DFT results

PBE run on potassium hexahydridosilicate (#225) finished: cell volume V = 486.7 Å³, number of atoms in the cell = 36
PBEsol run on Ba3InO (#221) finished: conventional cell volume = 158.8 Å³, number of formula units Z = 1, volume per atom = 31.77 Å³
r2SCAN+rVV10 run on cadmium iodide (#122) finished: unit cell volume (Z = 4) = 486.5 Å³
HSE06 run on ScCdGa (#187) finished: unit cell volume = 59.39 Å³, number of atoms in the cell = 3
r2SCAN+rVV10 run on CdZnCl4 (C2/m) finished: volume of the unit cell (36 atoms) = 820.8 Å³
vdW-DF-C09 run on Zr3NiAgCuAl3 (#174) finished: unit cell volume = 151.2 Å³, number of formula units Z = 1, volume per atom = 16.80 Å³
r2SCAN+rVV10 run on Tl2HgSnSe4 (#121) finished: volume of the conventional unit cell = 446.9 Å³, number of formula units Z = 2
PBEsol run on RuRhAl2 (#123) finished: volume of the unit cell (Z = 1) = 52.54 Å³, volume per atom = 13.14 Å³
MACE-MPA-0 (machine-learned potential) run on B2CSe (I-42d) finished: cell volume = 163.8 Å³, number of formula units Z = 4
vdW-DF2 run on diamond (carbon) finished: cell volume V = 46.80 Å³, number of atoms in the cell = 8
r2SCAN run on Hf2C (#164) finished: volume of the conventional unit cell (3 atoms) = 49.38 Å³
MACE-MPA-0+D3(BJ) (machine-learned potential) run on Si2CO6 (#21) finished: cell volume V (Z = 2) = 210.6 Å³
EAM (force field) run on bcc nickel finished: unit-cell volume (2 atoms) = 21.48 Å³
HSE06+D3 run on NaScCl4 (#10) finished: unit cell volume = 142.6 Å³, number of formula units Z = 1
PBEsol run on SnSi2O6 (#21) finished: unit cell volume = 294.2 Å³, number of atoms in the cell = 18
r2SCAN run on LaHfNbO5 (#29) finished: cell volume V = 434.6 Å³, number of formula units Z = 4
GFN1-xTB (tight binding) run on PbSi4C5 (P3m1) finished: unit cell volume = 123.3 Å³, number of atoms in the cell = 10, volume per atom = 12.33 Å³
HISS run on L12 Pt3Ga (#221) finished: unit cell volume = 58.61 Å³, number of formula units Z = 1
rVV10 run on omeiite (OsAs2) (Pnnm) finished: unit cell volume = 108.2 Å³, number of formula units Z = 2
r2SCAN+D3(BJ) run on B4NP2As (Pmm2) finished: unit cell volume = 118.3 Å³, number of atoms in the cell = 8
PBEsol run on Fe8Ni (#139) finished: unit cell volume = 198.2 Å³, number of formula units Z = 2, volume per atom = 11.01 Å³
Stillinger-Weber (force field) run on CdZn5S6 (P3m1) finished: unit cell volume = 246.8 Å³, number of formula units Z = 1
PBEsol run on Ba2Nb2O7 (#12) finished: unit cell volume (22 atoms) = 439.8 Å³
rev-vdW-DF2 run on CrSiSe3 (#148) finished: cell volume (hexagonal axes, 30 atoms) = 653.3 Å³